DFT results

Q: What does r2SCAN shifted to the HSE06 gap give for K<sub>2</sub>N<sub>2</sub>Si (space group Ibam, no. 72)?
A: The refractive index at 589 nm (along a) is 1.92, the refractive index at 589 nm (along b) is 1.87 and the refractive index at 589 nm (along c) is 1.94.

Q: What does r2SCAN+rVV10 shifted to the HSE06 gap give for RbTlSe (space group P3m1)?
A: The refractive index at 589 nm (across c) is 2.84 and the refractive index at 589 nm (along c) is 2.93.